With r2SCAN + SOC, we obtain for tetragonal Pt4Sb4Ti3 (I-42m) (remark: The undoped crystal's own electrons and holes change the coefficient by 10 μV/K or more up to 10¹⁹ per cm³ at 900 K, and the second set's often at heavier doping and lower temperature too. Those values hang on the gap, and on giving electrons and holes the same relaxation time. HSE06 gives these bands a gap of 1.37 eV) a S_undoped(600 K) of 46 μV/K and a S_undoped(900 K) of 74 μV/K. Calculations on AuCdSb (F-43m) with HSE06 + SOC yield a S_undoped(300 K) of 4 μV/K, a S_undoped(600 K) of 6 μV/K and a S_undoped(900 K) of 7 μV/K. Calculations on CsCl-type iron monosilicide with r2SCAN + SOC (remark: The undoped crystal's own electrons and holes change the coefficient by 10 μV/K or more up to 10²¹ per cm³ at 300 K, up to 10²¹ at 600 K and up to 10²¹ at 900 K, and the second set's often at heavier doping and lower temperature too. Those values hang on the overlap, and on giving electrons and holes the same relaxation time) yield a S_undoped(300 K) of 17 μV/K, a S_undoped(600 K) of 21 μV/K and a S_undoped(900 K) of 22 μV/K. Calculations on orthorhombic Ag2Se2SnTe (Cmc21) with r2SCAN + SOC (remark: The undoped crystal's own electrons and holes change the coefficient by 10 μV/K or more up to 10¹⁸ per cm³ at 300 K, up to 10¹⁹ at 600 K and up to 10²⁰ at 900 K, and the second set's often at heavier doping and lower temperature too. Those values, of which some even have their sign reversed, hang on the gap, and on giving electrons and holes the same relaxation time. r2SCAN usually makes a gap too narrow. HSE06 gives these bands a gap of 0.63 eV) yield an undoped a-axis Seebeck coefficient at 300 K of -301 μV/K, an undoped a-axis Seebeck coefficient at 600 K of -179 μV/K, an undoped a-axis Seebeck coefficient at 900 K of -151 μV/K, a b-axis Seebeck coefficient α_b (undoped, T = 300 K) of -244 μV/K, a b-axis Seebeck coefficient α_b (undoped, T = 600 K) of -129 μV/K and a b-axis Seebeck coefficient α_b (undoped, T = 900 K) of -94 μV/K.